Simulation summary

When recoil-free γ-ray resonance absorption by tin-119 in TiTa₆Sn (Amm2) is calculated with DFT-r2SCAN, the Sn isomer shift relative to CaSnO₃ or SnO₂ is 1.43 mm/s, the Sn quadrupole splitting is 0.07 mm/s, the principal EFG component Vzz at the Sn site is -0.76 ×10²¹ V/m² and the ηQ(Sn) is 0.45.
When recoil-free γ-ray resonance absorption by tin-119 in Rb₂PbSnBi₂ (P3m1) is calculated with r²SCAN+rVV10, the Sn isomer shift relative to CaSnO₃ or SnO₂ is 2.52 mm/s, the Sn quadrupole splitting is 1.05 mm/s, the principal EFG component Vzz at the Sn site is -12.7 ×10²¹ V/m² and the ηQ(Sn) is 0.00.
When recoil-free γ-ray resonance absorption by tin-119 in MgIn₄SnS₈ (R3m) is calculated with DFT-r2SCAN, the Sn isomer shift relative to CaSnO₃ or SnO₂ is 3.92 mm/s, the Sn quadrupole splitting is 0.16 mm/s, the principal EFG component Vzz at the Sn site is -1.87 ×10²¹ V/m² and the ηQ(Sn) is 0.00.
When recoil-free γ-ray resonance absorption by tin-119 in Ca₂AgSn₂ (P4/mbm) is calculated with DFT-r2SCAN, the Sn isomer shift relative to CaSnO₃ or SnO₂ is 2.03 mm/s, the Sn quadrupole splitting is 1.93 mm/s, the principal EFG component Vzz at the Sn site is -23.2 ×10²¹ V/m² and the ηQ(Sn) is 0.04.
We ran DFT-r2SCAN on recoil-free γ-ray resonance absorption by tin-119 in CuScSnSe₃ (Pnma) and found that its Sn isomer shift relative to CaSnO₃ or SnO₂ is 3.48 mm/s, its Sn quadrupole splitting is -1.15 mm/s, its principal EFG component Vzz at the Sn site is 12.3 ×10²¹ V/m² and its ηQ(Sn) is 0.90.
We ran DFT-r2SCAN on recoil-free γ-ray resonance absorption by tin-119 in Ba₅Ga₂Sn (I4/mcm) and found that its Sn isomer shift relative to CaSnO₃ or SnO₂ is 1.91 mm/s, its Sn quadrupole splitting is -0.27 mm/s, its principal EFG component Vzz at the Sn site is 3.25 ×10²¹ V/m² and its ηQ(Sn) is 0.00.
When recoil-free γ-ray resonance absorption by tin-119 in TiSnS₄ (C2/m) is calculated with r²SCAN+rVV10, the Sn isomer shift relative to CaSnO₃ or SnO₂ is 1.09 mm/s, the Sn quadrupole splitting is -0.48 mm/s, the principal EFG component Vzz at the Sn site is 5.77 ×10²¹ V/m² and the ηQ(Sn) is 0.09.
We ran DFT-r2SCAN on recoil-free γ-ray resonance absorption by tin-119 in SnNbF₆ (C2/m) and found that its Sn isomer shift relative to CaSnO₃ or SnO₂ is 4.66 mm/s, its Sn quadrupole splitting is -0.23 mm/s, its principal EFG component Vzz at the Sn site is 2.45 ×10²¹ V/m² and its ηQ(Sn) is 0.89.
We ran r²SCAN+rVV10 on recoil-free γ-ray resonance absorption by tin-119 in InSn₂Bi (P4/mmm) and found that its Sn isomer shift relative to CaSnO₃ or SnO₂ is 2.92 mm/s, its Sn quadrupole splitting is -0.12 mm/s, its principal EFG component Vzz at the Sn site is 1.47 ×10²¹ V/m² and its ηQ(Sn) is 0.00.
We ran r²SCAN+rVV10 on recoil-free γ-ray resonance absorption by tin-119 in Cu₂CdSnTe₃S (Cm) and found that its Sn isomer shift relative to CaSnO₃ or SnO₂ is 2.00 mm/s, its Sn quadrupole splitting is -0.31 mm/s, its principal EFG component Vzz at the Sn site is 3.73 ×10²¹ V/m² and its ηQ(Sn) is 0.02.
When recoil-free γ-ray resonance absorption by tin-119 in Ti₆CuSn₂ (P6̄2m) is calculated with DFT-r2SCAN, the Sn isomer shift relative to CaSnO₃ or SnO₂ is 1.73 mm/s, the Sn quadrupole splitting is -1.39 mm/s, the principal EFG component Vzz at the Sn site is 16.7 ×10²¹ V/m² and the ηQ(Sn) is 0.00.
When the 119Sn Mössbauer spectrum of Sc2Rh5SnSi2 (P4/mbm) is calculated with DFT-r2SCAN, the Sn isomer shift relative to CaSnO₃ or SnO₂ is 1.45 mm/s, the Sn quadrupole splitting is -0.18 mm/s, the principal EFG component Vzz at the Sn site is 2.14 ×10²¹ V/m² and the ηQ(Sn) is 0.00.
We ran r²SCAN+rVV10 on the 119Sn Mössbauer spectrum of CsAcSnS4 (P21/m) and found that its Sn isomer shift relative to CaSnO₃ or SnO₂ is 1.23 mm/s, its Sn quadrupole splitting is 0.48 mm/s, its principal EFG component Vzz at the Sn site is -5.77 ×10²¹ V/m² and its ηQ(Sn) is 0.09.
When the 119Sn Mössbauer spectrum of KSn2I5 (I4/mcm) is calculated with r²SCAN+rVV10, the Sn isomer shift relative to CaSnO₃ or SnO₂ is 3.81 mm/s, the Sn quadrupole splitting is -0.96 mm/s, the principal EFG component Vzz at the Sn site is 11.1 ×10²¹ V/m² and the ηQ(Sn) is 0.54.
When the 119Sn Mössbauer spectrum of Zr6SnBi (Pm-3) is calculated with DFT-r2SCAN, the Sn isomer shift relative to CaSnO₃ or SnO₂ is 1.49 mm/s and the Sn quadrupole splitting is 0.00 mm/s.
We ran DFT-r2SCAN on recoil-free γ-ray resonance absorption by tin-119 in Sc₂Co₂Sn₂C (C2/m) and found that its Sn isomer shift relative to CaSnO₃ or SnO₂ is 1.86 mm/s, its Sn quadrupole splitting is 1.18 mm/s, its principal EFG component Vzz at the Sn site is -14.2 ×10²¹ V/m² and its ηQ(Sn) is 0.12.